Simulation summary

| formula | symmetry | theory | result |
|---|---|---|---|
| MgCs$_2$Te$_2$ | Ibam | HSE06 | calculated lowest direct bandgap 3.38 eV |
| Ta2C | Pnnm | PBEsol+SOC | intraband plasma frequency Ω$_p$ 2.5 eV; RMS Fermi speed 0.37 ×10⁶ m/s; ω$_{log}$ 22 meV; coupling-weighted RMS phonon energy 36 meV; λ⟨ω²⟩ 280 meV²; phonon energy ħω where cumulative λ(ω) reaches λ/2 19 meV |